DFT results

When a neutral C-site vacancy (VC) (site 2 of 6) in GeSi3C3Sn (P3m1, No. 156) (48-atom cell, μi = μi(pure element)) is calculated with r2SCAN meta-GGA, the formation energy is 2.77 eV. When a neutral N interstitial defect (N_{i}) in skutterudite CeFe4As12 (34-atom cell, μi = μi(pure element)) is calculated with optPBE-vdW (remark: doubtful: it includes the strain energy of another functional's geometry), the formation energy is 2.71 eV. We ran r²SCAN+rVV10 on a neutral Pd-site vacancy (v_{Pd}) (site 4 of 4) in Ti2VPd9 (P4/mmm, No. 123) (48-atom cell, μi = μi(pure element)) (remark: doubtful: it includes the strain energy of another functional's geometry) and found that its formation energy is 2.28 eV. We ran r2SCAN meta-GGA on a neutral O-site vacancy (VO) in brownmillerite Sr2In2O5 (Wyckoff position 8c at (0.14, 0.08, 0.44), O-rich limit) and found that its formation energy is 3.40 eV.